We ran HSE12s+SOC on rhombohedral ordered In1.5Al0.5O3 (#146) and found that its mean electron mass is 0.27 m_e.

When jalpaite (Ag3CuS2) is calculated with r²SCAN, the hole mass (in the ab plane) is 0.49 m_e and the hole mass (along c) is 4.5 m_e.

We ran r2SCAN with HSE06 band edges on zinc-site europium in Zn2SiO4-III and found that its zero phonon line (hole capture at charge 0) is 2.89 eV, its relaxation energy (hole capture at charge 0) is 0.65 eV, its mean phonon energy (hole capture at charge 0) is 65 meV, its lower bound on the Huang Rhys factor (hole capture at charge 0) is 9.9, its classical barrier to nonradiative capture (hole capture at charge 0) is 1.93 eV and its emission peak if radiative (hole capture at charge 0) is 2.24 eV.

When cesium-site strontium in tetragonal CsBa2Ta3O10 (cesium barium tantalum oxide) (#123) is calculated with HSE, the transition level above valence band (+1/0) is 3.38 eV and the transition level below conduction band (+1/0) is 0.00 eV.

We ran MACE-MPA-0 (machine-learned potential) on monoclinic Pt6Mn5Fe intermetallic (#12) (remark: not the ground state) and found that its volume is 14.9 Å³/atom.

We ran revPBE0 on rhombohedral CdB2PbO6 (#148) and found that its volume is 11.5 Å³/atom.

When trigonal ordered HgS0.25Se0.25Te0.5 (#156) is calculated with LDA, the energy of formation is -0.18 eV/atom.

When cubic LiI is calculated with GGA-PBE, the static permittivity is 21.6. When it is measured, the static permittivity is 16.85.

When orthorhombic Rb2MnTiS4 (rubidium manganese titanium sulfide) (#70) is calculated with r2SCAN+SOC, the magnetic anisotropy constant is 0.0035 MJ/m³ and the magnetic anisotropy energy is 0.0050 meV per magnetic atom.

We ran r2SCAN+rVV10 on the (001) surface of MnTiS4 (P2/m) (ending in 2 S over MnTi) and found that its outer atoms move out from slab middle (S) is 0.00 Å.

When rhombohedral Ca3Pd4 intermetallic (#148) is calculated with r²SCAN, the width of hyperbolic range is 0.00 eV and the mean interband ε2 from 800 to 2500 nm is 31.

When tetragonal Ti4AuCu intermetallic (#123) (fixed Ti4NiCu cell) is calculated with HSE, the computed band gap is 0.00 eV.